Calculated properties

NiSrOS in P4/nmm, No. 129, absolute temperature 300 K by r²SCAN → median group speed of heat-carrying modes in the direction of poorest heat conduction 2.0 km s⁻¹, median phonon lifetime (heat-carrying modes, minimum-κ direction) 5.1 ps
B8O3S6 in P321, No. 150 by r²SCAN+rVV10 → formation enthalpy -1.08 eV/atom
ThSbSe in P4/nmm, No. 129 by r²SCAN → B0 84 GPa
P63/mmc Ti2GaN(0001) grown on F-43m ZnS(110) by r²SCAN+rVV10 → minimum atom–atom distance between film and substrate 2.42 Å, interface dipole barrier 0.817 eV
CuCaGe2O6 in C2/c, No. 15 by r²SCAN → number of electrons in occupied 2p states per O atom 5.1, normalized first moment of the occupied O 2p projected density of states about the VBM -4.06 eV
RbBiZnSe3 in P21/m by r²SCAN+rVV10 → mean Bader atomic volume of rubidium 28.1 Å^3, mean Bader atomic volume of bismuth 23.5 Å^3, mean Bader atomic volume of zinc 14.3 Å^3, mean Bader atomic volume of selenium 36.5 Å^3
FeMn2Si in F-43m, No. 216 by r²SCAN → formation enthalpy -0.22 eV/atom
W2CuAl5 in P4/mmm by GGA-PBEsol → B0 165 GPa
TiCr2S4 in C2/m, No. 12 by r²SCAN → root-mean-square displacement of Cr along one axis at 298 K 0.073 Å, root-mean-square displacement of Ti along one axis at 298 K 0.077 Å, root-mean-square displacement of S along one axis at 298 K 0.076 Å
Cu6TaNbS8 in P-4m2 by r²SCAN → high-frequency relative permittivity 5.97, ionic contribution to the dielectric constant 0.30, refractive index 2.44, birefringence magnitude 0.001, reflectance R (hν < Eg) 0.176, electronic dipole polarizability 49.2 Å³ per formula unit
Bi2Se2S in Immm, No. 71 by HSE06 + spin-orbit coupling → undoped thermopower at 300 K with ∇T along c -11 μV/K, undoped thermopower at 600 K with ∇T along c -26 μV/K, undoped thermopower at 900 K with ∇T along c -33 μV/K
HfZrO4 in Pc, Ga on Hf's site next to La on Zr's site, an ordered alloy by r²SCAN (remark: some electrons of Ga_Hf–La_Zr(-4) may be the host's own; the host may rearrange around Ga_Hf–La_Zr(-4); some electrons of Ga_Hf(-3) may be the host's own; the host may rearrange around Ga_Hf(-3)) → binding energy Eb ((Ga_Hf-La_Zr)[4-] formed from Ga_Hf[3-] + La_Zr[-], energy released on pairing) -0.20 eV
Sc2Ir3Ga9 in Cmcm by r²SCAN → orbital-resolved DOS at EF for Sc 3d (eV⁻¹ per Sc atom) 0.54, orbital-resolved DOS at EF for Ir 5d (eV⁻¹ per Ir atom) 0.29, orbital-resolved DOS at EF for Ga 4s (eV⁻¹ per Ga atom) 0.025, orbital-resolved DOS at EF for Ga 4p (eV⁻¹ per Ga atom) 0.16
TaY2LaO7 in Cmcm, No. 63 by r²SCAN → effective mass of electrons along the crystallographic c axis 0.84 m_0, effective electron mass in the b direction 2.3 m_0, me* along a 4.2 m_0
Ba2Zr7O16 in R-3 by r²SCAN → in-plane (ab) hole effective mass 2.3 m_0, hole eff. mass (c direction) 30 m_0
CoFeGe4 in Cmmm, No. 65, (110) surface plane, terminated by half a plane of Co, with Ge beneath by r²SCAN → outward relaxation of surface Co atoms relative to the slab center -0.17 Å
Fe2PdPt3 in Fddd by r²SCAN → total magnetic moment per atom 1.31 Bohr magnetons per atom
Au2Ag3Sr2 in C2/m, No. 12 by r²SCAN → average Sr Bader charge 1.40 e, average Ag Bader charge -0.32 e, average Au Bader charge -0.92 e
Au2Cu6Rh in Amm2, No. 38 by r²SCAN → m(Rh) 0.43 μB
CrAlGeO6 in P42nm, No. 102, absolute temperature 600 K by r²SCAN+U → κph 7.1 W/m·K, κ_lat without phonon-isotope scattering 7.2 W/m·K, κ_lat (grain size 100 nm) 5.5 W/m·K, phonon thermal diffusivity Dph 1.7 mm²/s, CV per unit volume 4.08 MJ/(m³ K), anharmonic linewidth/frequency (heat-capacity-weighted, %) 3.1
NiTa3C in Cmcm, No. 63 by r²SCAN → unscreened plasma energy of the conduction electrons 3.53 eV, minimum principal-axis bare plasma energy ħω_p,min 2.65 eV, lowest plasmon energy ħω_pl 20.77 eV, total solar absorptance of an opaque surface 44 %, visible light transmission (VLT) through a 10 nm film 24 %, width of the hyperbolic frequency range 0.00 eV
CuYF6 in R-3, No. 148, absolute temperature 300 K by r²SCAN → phonon frequency below which 50% of the heat is carried 38 cm-1, phonon frequency below which 90% of the heat is carried 186 cm-1
La4GeS3 in R-3m, No. 166 by r²SCAN+rVV10 → mean Bader atomic volume of lanthanum 23.1 Å^3, mean Bader atomic volume of germanium 34.2 Å^3, mean Bader atomic volume of sulfur 29.2 Å^3
RuV2Ti in Immm, No. 71 by GGA-PBEsol → Poisson's ratio νH in the Hill approximation 0.297, longitudinal wave speed cL in a polycrystal 6.740 km s⁻¹, polycrystalline shear wave velocity 3.623 km s⁻¹, Debye temperature (elastic) 504.4 K